DFT results

With G0W0+BSE, we obtain for ordered SrHf0.5Ti0.5O3 (I4/m) ([001], [110] shear strain component = +4.5%) a binding energy of the first direct exciton of 0.487 eV and a refractive index n at 589 nm with electron-hole interaction of 2.204. Calculations on C13H13NO3 (P21) with r2SCAN+rVV10 shifted to the HSE06 gap yield a refractive index n (λ → ∞) of 1.73, a clamped-ion dielectric permittivity ε(∞) of 2.98, an index of refraction at 589 nm of 1.76, a zero-frequency electronic birefringence Δn(0) of 0.231, an optical anisotropy Δn (589 nm) of 0.257 and an Abbe number Vd of 27. Calculations on Zr3Pd3Al2Ga (Amm2) (ordering with Amm2 symmetry, 50% of pairs unlike) with LDA yield a theoretical E_gap of 0.00 eV. With r2SCAN, we obtain for CaMg(PO4)F (C2/c) a vibrational frequency with the highest IR intensity of 997 cm^-1, an integrated intensity of the strongest infrared absorption band of 811 km/mol, a total IR intensity of 4481 km/mol and a highest longitudinal-optic (LO) polar mode frequency of 1117 cm^-1. Calculations on ordered Ga0.5Al0.5N (Pmc21) with r2SCAN yield an rms displacement of N along the a axis at 298 K of 0.060 Å, a √⟨u_b²⟩ of N at 298 K of 0.059 Å and an rms thermal displacement of N atoms parallel to c at 298 K of 0.060 Å. Calculations on a neutral O vacancy in TiSn9O20 (C2/m) (site 4g at 0 0.3 0, O-rich) with r2SCAN yield a defect formation energy of 4.36 eV. With HSE06, we obtain for the silver self-interstitial in LaAg3P2S8 (C2/c) a transition level ε(-1/+1) measured from the VBM of 2.13 eV and a transition level ε(-1/+1) measured down from the CBM of 0.90 eV. With HSE06, we obtain for ordered GaSb0.125As0.875 (F-43m) a theoretical SOC-corrected band gap of 0.77 eV. With HSE06, we obtain for A15 Cr3Pt (external pressure of 1.5 GPa) a DOS within ~0.2 eV of EF of 0.994 states/eV per atom. With HISS, we obtain for ordered Mg0.25Hg0.75S0.5Se0.25Te0.25 (Cm) an average volume per atom of 27.8 A^3/atom. Calculations on KZn2TlSb2 (P-3m1) with HSE06 yield a theoretical min. direct gap of 1.18 eV, a theoretical SOC-corrected band gap of 0.69 eV and a theoretical direct band gap with SOC of 1.05 eV. Calculations on FeInF6 (R-3) (calculated at 300 K) with r2SCAN+U yield a frequency at 50% cumulative lattice thermal conductivity of 56 cm^-1 and a frequency at 90% cumulative lattice thermal conductivity of 169 cm^-1. With r2SCAN, we obtain for ordered SnAs0.2P0.8 (Immm) a B0 of 80 GPa. Calculations on NaCu2NbS4 (Ama2) with r2SCAN with spin–orbit coupling yield a thermoelectric power of the undoped crystal at 900 K of 53 μV/K. Calculations on a neutral tungsten vacancy defect (site 2 of 2) in W2Mo3AlN6 (P3m1) (48 atoms per supercell) with r2SCAN+SOC yield a DOS within ~0.4 eV of EF of 0.496 states/eV per atom. Calculations on TlCu2TcCl8 (P-1) with r2SCAN+rVV10 shifted to the HSE06 gap yield a principal refractive index at 589 nm (14° from b) of 2.16, a n (λ = 589 nm, E at 36° to c) of 2.35 and a real part of the refractive index at 589 nm with the electric field 17° off the a axis of 2.61.